At the HSE06 with spin–orbit coupling level, hole carriers in benitoite-type KCaP3O9 shows a (S²σ/τ)_max at T = 300 K of 11 ×10¹⁰ W/(m K² s), a (S²σ/τ)_max at T = 600 K of 15 ×10¹⁰ W/(m K² s) and a (S²σ/τ)_max at T = 900 K of 15 ×10¹⁰ W/(m K² s).
According to HSE06 with spin–orbit coupling, electrons in Tl2SnO3 [Pnma] has a (S²σ/τ)_max at T = 300 K of 22 ×10¹⁰ W/(m K² s), a (S²σ/τ)_max at T = 600 K of 46 ×10¹⁰ W/(m K² s) and a (S²σ/τ)_max at T = 900 K of 71 ×10¹⁰ W/(m K² s).
At the r²SCAN with spin–orbit coupling level, hole carriers in hexagonal SrInAsO [P63mc, #186] shows a (S²σ/τ)_max at T = 300 K of 6.4 ×10¹⁰ W/(m K² s), a (S²σ/τ)_max at T = 600 K of 21 ×10¹⁰ W/(m K² s) and a (S²σ/τ)_max at T = 900 K of 37 ×10¹⁰ W/(m K² s).
According to HSE06, hole carriers in rhombohedral RbErS2 [R-3m, #166] has a (S²σ/τ)_max at T = 300 K of 12 ×10¹⁰ W/(m K² s), a (S²σ/τ)_max at T = 600 K of 25 ×10¹⁰ W/(m K² s) and a (S²σ/τ)_max at T = 900 K of 43 ×10¹⁰ W/(m K² s).
At the HSE06 with spin–orbit coupling level, electron transport in monoclinic ZnSn2F6 [P21/c, #14] shows a (S²σ/τ)_max at T = 300 K of 10 ×10¹⁰ W/(m K² s), a (S²σ/τ)_max at T = 600 K of 25 ×10¹⁰ W/(m K² s) and a (S²σ/τ)_max at T = 900 K of 36 ×10¹⁰ W/(m K² s).
According to HSE06 with spin–orbit coupling, holes in Bi2Te2S [P21/m] has a (S²σ/τ)_max at T = 300 K of 17 ×10¹⁰ W/(m K² s), a (S²σ/τ)_max at T = 600 K of 28 ×10¹⁰ W/(m K² s) and a (S²σ/τ)_max at T = 900 K of 32 ×10¹⁰ W/(m K² s).
According to HSE06 with spin–orbit coupling, electron transport in tetragonal In2WO6 [P42/mnm, #136] has a (S²σ/τ)_max at T = 300 K of 3.7 ×10¹⁰ W/(m K² s), a (S²σ/τ)_max at T = 600 K of 10 ×10¹⁰ W/(m K² s) and a (S²σ/τ)_max at T = 900 K of 18 ×10¹⁰ W/(m K² s).
At the r²SCAN with spin–orbit coupling level, electron transport in triclinic LiCdBO3 [P-1, #2] shows a (S²σ/τ)_max at T = 300 K of 2.9 ×10¹⁰ W/(m K² s), a (S²σ/τ)_max at T = 600 K of 8.1 ×10¹⁰ W/(m K² s) and a (S²σ/τ)_max at T = 900 K of 15 ×10¹⁰ W/(m K² s).
According to r²SCAN with spin–orbit coupling, hole carriers in monoclinic RhSbS4 [C2/m, #12] (remark: The undoped crystal's own electrons and holes change the coefficient by 10 μV/K or more up to 10¹⁸ per cm³ at 900 K, and the second set's often at heavier doping and lower temperature too. Those values hang on the gap, and on giving electrons and holes the same relaxation time. r2SCAN usually makes a gap too narrow. HSE06 gives these bands a gap of 1.69 eV) has a (S²σ/τ)_max at T = 300 K of 36 ×10¹⁰ W/(m K² s), a (S²σ/τ)_max at T = 600 K of 61 ×10¹⁰ W/(m K² s) and a (S²σ/τ)_max at T = 900 K of 72 ×10¹⁰ W/(m K² s).
According to HSE06 with spin–orbit coupling, hole carriers in orthorhombic ScInS3 [Cmc21, #36] has a (S²σ/τ)_max at T = 300 K of 4.5 ×10¹⁰ W/(m K² s), a (S²σ/τ)_max at T = 600 K of 11 ×10¹⁰ W/(m K² s) and a (S²σ/τ)_max at T = 900 K of 22 ×10¹⁰ W/(m K² s).
According to HSE06 with spin–orbit coupling, electrons in Ca3Al2P4 [C2/c] has a (S²σ/τ)_max at T = 300 K of 12 ×10¹⁰ W/(m K² s), a (S²σ/τ)_max at T = 600 K of 27 ×10¹⁰ W/(m K² s) and a (S²σ/τ)_max at T = 900 K of 40 ×10¹⁰ W/(m K² s).
According to HSE06, hole carriers in rhombohedral SmOF has a (S²σ/τ)_max at T = 300 K of 18 ×10¹⁰ W/(m K² s), a (S²σ/τ)_max at T = 600 K of 32 ×10¹⁰ W/(m K² s) and a (S²σ/τ)_max at T = 900 K of 38 ×10¹⁰ W/(m K² s).